DFT results

Compound & Symmetry & Theory & Result \\
\hline
MgTiCu₄ & F4̄3m & PBEsol & unit cell volume 320.7 Å³; number of atoms in the cell 24 \\
SnSiO₄ & P4̄2₁m & rigid-ion Morse (force field) & unit cell volume 120.9 Å³; number of formula units Z 2 \\
B₃PAsSb & Cm & optPBE-vdW & unit cell volume (12 atoms) 176.4 Å³ \\
YPtIn & P6̄2m & r2SCAN & unit cell volume 195.1 Å³; number of formula units Z 3 \\
B2 MgRh & - & SevenNet-l3i5 (machine-learned potential) & unit cell volume 30.58 Å³; number of formula units Z 1 \\
CdZnTe₂ & Pmc2₁ & r2SCAN & unit cell volume 254.2 Å³; number of formula units Z 2 \\
β-FeSe & P4/nmm & PBE0 & unit cell volume 99.68 Å³; number of formula units Z 2 \\
K₂CdSnCl₆ & R3̄ & HSE06 & unit cell volume (hexagonal axes, 30 atoms) 900.4 Å³; volume per atom 30.01 Å³ \\
MgPbTi₂O₆ & I4mm & MACE-MPA-0 (machine-learned potential) & unit cell volume 279.2 Å³; number of formula units Z 2; volume per atom 13.96 Å³ \\
InGaPSb & R3m & PBEsol & unit cell volume (hexagonal axes) 647.7 Å³; number of atoms in the cell 24 \\
Cs₃Au₂Cl₂Br₃ & I4/mmm & MACE-MPA-0 (machine-learned potential) & unit cell volume 791.4 Å³; number of formula units Z 2 \\
Ba2CaScTi2O9 & P-3m1 & PBEsol & unit cell volume (15 atoms) 190.4 Å³; volume per atom 12.69 Å³ \\